First-principles data

We ran r2SCAN meta-GGA on monoclinic PrCuS2 [P21/c, #14] and found that its phonon contribution to the entropy (T = 50 K) is 15.6 J/(mol K), its phonon contribution to the entropy (T = 100 K) is 46.8 J/(mol K), its phonon contribution to the entropy (T = 200 K) is 98.8 J/(mol K), its phonon contribution to the entropy (T = 298 K) is 134.8 J/(mol K), its phonon contribution to the entropy (T = 600 K) is 202.0 J/(mol K) and its phonon contribution to the entropy (T = 1000 K) is 252.4 J/(mol K).